Computed values

VZnBr4 (space group C2/m) (on the lattice of VCdBr4) was studied in r²SCAN+D3(BJ), where its min. optical phonon freq. at Γ (imag. as negative) equals 64.33 1/cm.
Within r2SCAN, Y$_2$Pd$_3$Zn$_5$ (space group C2/c) is found to have a ρλ along the worst axis of 29.6 ×10⁻¹⁶ Ω m².
Within r²SCAN+rVV10, Th$_2$RuSe (space group R-3m) is found to have a bare intraband plasma frequency ħω_p of 2.67 eV, a lowest principal unscreened plasma frequency of 1.22 eV, a lowest bulk plasmon energy of 12.28 eV, a total solar absorptance of an opaque surface of 53 %, a visible light transmittance of a 10 nm film of 29 % and a hyperbolic window width of 0.00 eV.
Ca$_2$Ir$_2$GaGe$_3$ (space group Cm) was studied in r2SCAN, where its ρλ along the worst axis equals 25.2 ×10⁻¹⁶ Ω m².
Within r2SCAN, SrPdH$_4$ (space group Immm) ([001], [100] shear strain component = +3%) is found to have an ε(0) of 11.4.
Within HSE06, C$_{11}$H$_{21}$NO$_7$ (space group P2$_1$) is found to have a calculated minimum direct band gap of 5.45 eV and a calculated E$_{gap}$ with SO coupling of 5.42 eV.
TaMo$_2$SiC$_4$ (space group P3m1) was studied in r2SCAN, where its enthalpy of formation equals 0.04 eV atom⁻¹.
CsKCuSb (space group Cmcm) was studied in r²SCAN+rVV10, where its number of electrons in occupied 5p states per Cs atom equals 6.0, its mean energy of the filled cesium 5p states measured from the valence band edge equals -10.11 eV, its number of electrons in occupied 3p states per K atom equals 6.0, its mean energy of the filled potassium 3p states measured from the valence band edge equals -15.06 eV, its number of electrons in occupied 3d states per Cu atom equals 9.9 and its mean energy of the filled copper 3d states measured from the valence band edge equals -2.21 eV.
In on Ga's site next to O on As's site in zinc-blende GaAs (space group F-43m) was studied in r2SCAN, where its E$_b$ (> 0 is attractive) for In$_{Ga}^{0}$ + O$_{As}^{+}$ → (In$_{Ga}$–O$_{As}$)$^{+}$ equals 0.34 eV.
The 119Sn Mössbauer spectrum of Pd2SnSb (space group P-6m2) was studied in r2SCAN, where its tin isomer shift referenced to SnO$_2$ or CaSnO$_3$ equals 1.96 mm/s, its QS(Sn) equals -0.58 mm/s, its V$_{zz}$(Sn) equals 6.99 ×10²¹ V/m² and its asymmetry parameter η of the Sn EFG tensor equals 0.00.
Within r²SCAN+rVV10, CH$_7$CuN$_9$ (space group C2/c) is found to have a number of electrons in occupied 3d states per Cu atom of 9.3, a mean energy of the filled copper 3d states measured from the valence band edge of -2.80 eV, a number of electrons in occupied 2p states per C atom of 2.0, a mean energy of the filled carbon 2p states measured from the valence band edge of -5.98 eV, a number of electrons in occupied 2p states per N atom of 3.3 and a mean energy of the filled nitrogen 2p states measured from the valence band edge of -5.43 eV.
Within HSE06, NaGeB$_6$ (space group Cmcm) is found to have a calculated E$_{gap}$ of 3.06 eV.